Computed values

Task: estimate the HSE06 result for Tl2ZnF4 (I4/mmm, no. 139).
Answer: unit cell volume 244.5 Å³ and number of formula units Z 2